At the r²SCAN+rVV10 level, La2UTc2 (space group C2/c) shows a magnetic moment of 0.00 μB/atom.

At the r²SCAN+U+rVV10 level, K2TlMnI6 (space group P1) shows a magnetic moment of 0.41 μB/atom.

According to TPSSh, PbMnZnF6 (space group P312) has a magnetic moment of 0.56 μB/atom.

According to r²SCAN+U+rVV10, Fe(CO3)2 (space group P-3) has a magnetic moment of 0.00 μB/atom.

According to DFT-r2SCAN, LiEuSiO4 (space group P2_1/c) has a magnetic moment of 0.86 μB/atom.

According to DFT-r2SCAN, Rh2VGe (space group I4/mmm) has a magnetic moment of 0.33 μB/atom.

According to DFT-r2SCAN, SrMg2TcN4 (space group Pmn2_1) has a magnetic moment of 0.00 μB/atom.

According to DFT-r2SCAN, MgCuZn3 (space group P6_3/mmc) has a magnetic moment of 0.00 μB/atom.

At the r²SCAN+U level, nickel pyrovanadate (space group C2/m) shows a magnetic moment of 0.00 μB/atom.

According to r²SCAN+U, LiV(HPO4)(PO4) (space group P2_1) has a magnetic moment of 0.08 μB/atom.

At the DFT-r2SCAN level, Sr16PoTe15O64 (space group P2) shows a magnetic moment of 0.00 μB/atom.

At the r²SCAN+rVV10 level, Lu3HgSn6 (space group Cmmm) shows a magnetic moment of 0.00 μB/atom.

At the r²SCAN+rVV10 level, Na3VSe4 (space group I-42d) shows a magnetic moment of 0.00 μB/atom.

According to r²SCAN+rVV10, Ba3Ge2P4 (space group P2_1/c) has a magnetic moment of 0.00 μB/atom.

According to r²SCAN+rVV10, LiH9C5O2 (space group P2_1/c) has a magnetic moment of 0.00 μB/atom.

According to r²SCAN+SOC, ZrMoSe4 (space group C2/m) has a magnetic moment of 0.34 μB/atom.

At the DFT-r2SCAN level, NbFe4Sn (space group F-43m) shows a magnetic moment of 1.50 μB/atom.

According to r²SCAN+rVV10, Y2Cu2MgS5 (space group Cmc2_1) has a magnetic moment of 0.00 μB/atom.

At the DFT-r2SCAN level, CaLaAgHgO4 (space group P2/m) shows a magnetic moment of 0.00 μB/atom.

At the r²SCAN+U level, Sr3Cu2Mo4O16 (space group P1) shows a magnetic moment of 0.00 μB/atom.

At the DFT-r2SCAN level, Tl2CuMgScTe4 (space group R3m) shows a magnetic moment of 0.00 μB/atom.

At the DFT-r2SCAN level, Ti4TaIn (space group C2/m) shows a magnetic moment of 0.00 μB/atom.

According to rVV10+SOC, TiVTaS6 (space group P3m1) (on the lattice of TiSnTaS6) has a magnetic moment of 0.12 μB/atom.

According to DFT-r2SCAN, Ti3C2Cl2 (space group R-3m) has a magnetic moment of 0.00 μB/atom.